compound & symmetry & system & theory & remark & E$_{form}$ (E$_F$ at midgap) [eV] \\
\hline
caesium nitrite & P3$_1$21, #152 & fluorine dopant on an oxygen site ($\mathrm{F_{O}}$), in equilibrium with the phases into which the crystal would decompose & r2SCAN with HSE06 band edges & further charges may be stable & 2.68 \\
MgCdSe2 & R3m & Cd vacancy, in the growth that favours it most & r2SCAN+rVV10 with HSE06 band edges & - & 1.68 \\
HfZr$_3$O$_8$ & I$\bar{4}$2m, #121 & hydrogen interstitial ($\mathrm{H_{i}}$), in the growth that favours it most & r2SCAN with HSE06 band edges & - & 1.17 \\
YScO$_2$(O$_2$) & Cm, #8 & chlorine dopant on an oxygen site ($\mathrm{Cl_{O}}$), site 2a at 0.78 0 0.66, in equilibrium with the phases into which the crystal would decompose & r2SCAN with HSE06 band edges & - & 3.44 \\
barium indium tantalate & Fm$\bar{3}$m, #225 & oxygen vacancy ($\mathrm{V_{O}}$), in the growth that favours it most & r2SCAN with HSE06 band edges & further charges may be stable & 1.56 \\
Na$_2$Cu$_2$ZrS$_4$ & C2/m, #12 & hydrogen interstitial ($\mathrm{H_{i}}$), in the growth that favours it most & r2SCAN with HSE06 band edges & - & 1.36 \\
BaMg$_5$Bi$_4$ & P$\bar{3}$m1, #164 & bismuth vacancy ($\mathrm{V_{Bi}}$), site 2d at 1/3 2/3 0.4, in the growth that favours it most & r2SCAN+rVV10 with HSE06 band edges & - & 1.66 \\
orthorhombic perovskite YGaO$_3$ & - & magnesium dopant on an yttrium site ($\mathrm{Mg_{Y}}$), in the growth that favours it most & r2SCAN with HSE06 band edges & - & 0.51 \\
antiperovskite Mg$_3$BiN & - & bismuth interstitial ($\mathrm{Bi_{i}}$), in the growth that favours it most & r2SCAN with HSE06 band edges & further charges may be stable & 7.20 \\
ilmenite-type magnesium metasilicate & - & lithium dopant on a magnesium site ($\mathrm{Li_{Mg}}$), in the growth that favours it most & r2SCAN with HSE06 band edges & further charges may be stable & -0.98 \\
Cd$_3$Te$_2$Se & Cc, #9 & cadmium vacancy ($\mathrm{V_{Cd}}$), site 4a at 0.02 0.42 0.02, in the growth that favours it most & r2SCAN+rVV10 with HSE06 band edges & - & 1.37 \\
MgZnSe$_2$ & Pmc2$_1$, #26 & magnesium interstitial ($\mathrm{Mg_{i}}$), in the growth that favours it most & r2SCAN+rVV10 with HSE06 band edges & further charges may be stable & 1.34 \\
Ba$_2$SrWO$_6$ & C2/m, #12 & oxygen vacancy ($\mathrm{V_{O}}$), site 8j at 0.04 0.27 0.32, in the growth that favours it most & r2SCAN with HSE06 band edges & further charges may be stable & -1.55 \\
MgCu₂SiTe₄ & I4̄2m, No. 121 & P-for-Si substitution, in the growth that favours it most & r2SCAN+rVV10 with HSE06 band edges & - & 1.83 \\
zinc monoselenide & - & zinc vacancy ($\mathrm{V_{Zn}}$), in the growth that favours it most & r2SCAN with HSE06 band edges & - & 1.01 \\
anorthite (CaAl2Si2O8) & P-1 & N on O's site, site 2i at 0.01 0.07 0.33, in the growth that favours it most & r2SCAN with HSE06 band edges & - & 2.43 \\